Calculated properties

## Ag₃RuCa₂O₆ (C2/m)
r2SCAN meta-GGA results
unit cell volume: 359.6 Å³
number of formula units Z: 2

## Pb₃BeS₂Se₂ (R3m)
PET-OMAD-S (machine-learned potential) results
unit cell volume (hexagonal axes): 679.6 Å³
number of atoms in the cell: 24

## Zr₅Ti (C2/m)
DFT (PBEsol) results
unit cell volume (Z = 2): 252.6 Å³

## Zn₅MgLa₆ (Immm)
r2SCAN meta-GGA results
unit cell volume (24 atoms): 650.9 Å³
volume per atom: 27.12 Å³

## YCuNiS4 (Pnma)
r2SCAN+rVV10 results
unit cell volume (28 atoms): 534.8 Å³

## Li₂RbAsS₄ (I-42m)
r2SCAN+rVV10 results
unit cell volume (16 atoms): 368.6 Å³
volume per atom: 23.04 Å³

## Sn₂AgAs₂ (R-3m)
DFT (PBEsol) results
unit cell volume (hexagonal axes, Z = 3): 342.5 Å³

## InS (P6₃/mmc)
PET-OMAD-S+D3(BJ) (machine-learned potential) results
unit cell volume (Z = 4): 197.6 Å³
volume per atom: 24.70 Å³

## Ga₂CuNaTe₄ (I-42m)
DFT (PBEsol) results
unit cell volume (16 atoms): 479.2 Å³

## Cu₂Y₂Mg₃ (Cmmm)
r2SCAN+rVV10 results
unit cell volume: 309.4 Å³
number of atoms in the cell: 14

## BeRuSi (I4mm)
r2SCAN meta-GGA results
unit cell volume: 66.66 Å³
number of formula units Z: 2
volume per atom: 11.11 Å³

## CrNO₄ (Cmcm)
SevenNet-0 (machine-learned potential) results
remark: doubtful: it relaxed to a cell whose proportions differ from the given one's by over 8%
unit cell volume (24 atoms): 290.5 Å³

## CaFe2O4-type Y₂SrO₄
r2SCAN meta-GGA results
unit cell volume (Z = 4): 409.6 Å³

## Sn₃Co₇Ag₂ (P3m1)
DFT (PBEsol) results
unit cell volume: 166.2 Å³
number of atoms in the cell: 12

## FrPtCl6 (R-3m)
r2SCAN-L results
unit cell volume (hexagonal axes): 716.0 Å³
number of formula units Z: 3
volume per atom: 29.83 Å³

## CaCu₂GeS₂Te₂ (Fmm2)
DFT (PBEsol) results
unit cell volume (Z = 4): 752.4 Å³

## ThCr2Si2-type Pd₂SrSb₂ (I4/mmm)
r2SCAN+rVV10 results
unit cell volume (10 atoms): 234.3 Å³

## Heusler InNi₂Mg
DFT (PBE) results
unit cell volume: 237.0 Å³
number of formula units Z: 4

## D022 Ni₃W
EAM (force field) results
unit cell volume (Z = 2): 94.37 Å³
volume per atom: 11.80 Å³

## Ta₃W₂VC₆ (P-6)
PET-OMAD-S (machine-learned potential) results
unit cell volume: 134.0 Å³
number of formula units Z: 1

## ReW₃S₂Se₆ (Pm)
GFN1-xTB (tight binding) results
unit cell volume: 218.8 Å³
number of formula units Z: 1
volume per atom: 18.23 Å³

## CdMgTe₂ (Cm)
SOGGA results
unit cell volume: 535.7 Å³
number of atoms in the cell: 16

## Ca2TiSnO6 (I4/m)
PET-OMat-S+D3(BJ) (machine-learned potential) results
unit cell volume: 239.9 Å³
number of formula units Z: 2
volume per atom: 12.00 Å³

## Ge₃Pb₃C₄ (R3m)
SevenNet-l3i5 (machine-learned potential) results
remark: doubtful: it relaxed to a cell whose proportions differ from the given one's by over 8%
unit cell volume (hexagonal axes): 511.9 Å³
number of atoms in the cell: 30

## Mo₄NbSi (Amm2)
PET-OMat-S (machine-learned potential) results
unit cell volume (Z = 2): 187.4 Å³

## Bi₂TeSe (P3m1)
PET-MAD-S 1.6+D3(BJ) (machine-learned potential) results
unit cell volume (12 atoms): 386.9 Å³
volume per atom: 32.24 Å³

## TaAs (P6₃/mmc)
rev-vdW-DF2 results
unit cell volume: 86.75 Å³
number of formula units Z: 2
volume per atom: 21.69 Å³

## Sc₂CSb (P6₃/mmc)
r2SCAN meta-GGA results
unit cell volume (8 atoms): 144.0 Å³
volume per atom: 18.00 Å³

## sulvanite-type TaCu₃S₄ (P-43m)
DFT (PBEsol) results
unit cell volume: 160.8 Å³
number of formula units Z: 1

## Rb2CuFe(CN)6 (I4/mmm)
r2SCAN meta-GGA results
unit cell volume (32 atoms): 547.5 Å³

## Pd₃Mn (P6₃/mmc)
PET-OMat-S (machine-learned potential) results
unit cell volume: 121.2 Å³
number of formula units Z: 2
volume per atom: 15.15 Å³

## CsScBr3 (P63/mmc)
DFT (PBEsol) results
unit cell volume: 315.9 Å³
number of atoms in the cell: 10